Calculated properties

We ran r2SCAN+rVV10 on MgIn6Bi2 [#15] and found that its calculated band gap including spin-orbit coupling is 0.00 eV.

We ran HSE on a configurationally random alloy of W(S0.6365Te0.3635)2 [#160] and found that its conduction band edge near k = (0.33, 0.33, 0.5) relative to the VBM is 1.65 eV and its conduction band edge near k = (0.33, 0.33, 0) relative to the VBM is 1.68 eV.

We ran r2SCAN+rVV10 on Ge3Te2Se [#59] and found that its hole eff. mass (a direction) is 0.055 m_e, its hole effective mass along the b axis is 0.18 m_e and its mh* (∥ c) is 0.47 m_e.

We ran r²SCAN on Mg6Ag5 [#71] and found that its ħω_p (intraband, unscreened) is 6.59 eV, its minimum unscreened ħω_p over polarizations is 5.99 eV, its energy of the lowest plasmon mode is 8.37 eV, its negative of the ratio of the real to the imaginary part of the permittivity at 633 nm is 1.3, its absorptance averaged over the solar spectrum in the opaque limit is 17 % and its luminous transmittance of a 10 nm thick film is 29 %.

We ran GGA-PBEsol on Al5P4Sb [R3m] (on the lattice of Al5As4Sb) and found that its minimum optical phonon frequency ω_min at the Γ point (imaginary modes negative) is 52.47 1/cm.

We ran HSE on Fr2Na3H5 [#12] and found that its calculated energy gap is 4.01 eV.

We ran r2SCAN+rVV10 on Na2AcPuSe4 [#10] and found that its magnetization is 0.26 T.

When Ca8Ir2Zn [#8] is calculated with r²SCAN, the formation energy from the elements is -0.23 eV per atom.